When Bi2Si2O7 (C2/m, monoclinic) is calculated with PBEsol+D3(BJ), the unit cell volume (22 atoms) is 298.8 Å³.
We ran PBEsol on FeNiB2 (Pmc2_1, orthorhombic) and found that its unit cell volume is 61.41 Å³ and its number of formula units Z is 2.
When Zr2AlN (P63/mmc) is calculated with PBEsol, the unit cell volume is 128.6 Å³ and the number of atoms in the cell is 8.
We ran PBE on Pr3FeNi7Al (P6_3/mmc, hexagonal) and found that its unit cell volume (Z = 2) is 381.4 Å³ and its volume per atom is 15.89 Å³.
We ran r2SCAN on SrIn5 (P6/mmm, hexagonal) and found that its unit cell volume (6 atoms) is 166.4 Å³.
We ran r2SCAN+rVV10 on In2SbTe2 (C2/m) and found that its unit cell volume (Z = 4) is 732.2 Å³ and its volume per atom is 36.61 Å³.
When LaIn5Al (P4/mmm, tetragonal) is calculated with r2SCAN, the unit cell volume (Z = 1) is 184.3 Å³.
When Ag2InGaTe4 (I-4, tetragonal) is calculated with PET-OMAD-S (machine-learned potential), the unit cell volume is 505.2 Å³ and the number of formula units Z is 2.
When Sc2SnSe4 (C2/m, monoclinic) is calculated with BLYP, the unit cell volume (14 atoms) is 400.9 Å³.
When Pb3Ge7C2 (Cm) is calculated with r2SCAN, the unit cell volume is 547.8 Å³ and the number of atoms in the cell is 24.
When Hf4C2NCl2 (P-3m1, trigonal) is calculated with r2SCAN+rVV10, the unit cell volume (9 atoms) is 134.8 Å³.
We ran r2SCAN+U on V2O5 (I4_1, tetragonal) and found that its unit cell volume (28 atoms) is 669.2 Å³.
When Rb2BeO2 (I4/mmm, tetragonal) is calculated with PBEsol, the unit cell volume is 204.6 Å³ and the number of formula units Z is 2.
We ran r2SCAN+rVV10 on LiRhCdSn (P63mc) and found that its unit cell volume (8 atoms) is 140.2 Å³ and its volume per atom is 17.52 Å³.
We ran GFN1-xTB (tight binding) on InGaAl2P4 (Cm, monoclinic) and found that its unit cell volume is 363.5 Å³ and its number of atoms in the cell is 16.
We ran PBEsol on ordered NaBr0.5I0.5 (R-3m, rhombohedral) and found that its unit cell volume (hexagonal axes) is 352.5 Å³ and its number of atoms in the cell is 12.
When CaY2Te3Se (Pm) is calculated with PBEsol, the unit cell volume (7 atoms) is 219.7 Å³ and the volume per atom is 31.38 Å³.
We ran rVV10 on half-Heusler LiInSi and found that its unit cell volume is 251.0 Å³ and its number of formula units Z is 4.
When Cd2InGaAl2O8 (Pm) is calculated with MACE-MPA-0 (machine-learned potential), the unit cell volume is 168.7 Å³ and the number of formula units Z is 1.
We ran r2SCAN on BiScS3 (R3c) and found that its unit cell volume (hexagonal axes, 30 atoms) is 720.3 Å³.
When NbCr5 (Cmmm, orthorhombic) is calculated with SevenNet-l3i5 (machine-learned potential), the unit cell volume is 154.1 Å³ and the number of atoms in the cell is 12.
When CaFeCl5 (C2/c, monoclinic) is calculated with PBEsol (remark: not the ground state), the unit cell volume (Z = 4) is 700.1 Å³.
When InSiAsO6 (P312, trigonal) is calculated with r2SCAN+rVV10, the unit cell volume is 88.92 Å³ and the number of atoms in the cell is 9.
When CsRbLi2Te2 (P4mm) is calculated with rev-vdW-DF2, the unit cell volume is 200.3 Å³ and the number of formula units Z is 1.